Simulation summary

formula; space group; case; method; orbital magnetic moment of the most magnetic element [μ_B]; strain energy per atom [meV per atom]; average in-plane normal stress (+ tensile, − compressive) [GPa]
Cr3Ge (chromium germanide); Fm-3m, cubic; +0.5% (111) biaxial strain; DFT (PBEsol); 0.001; 0.497; 1.613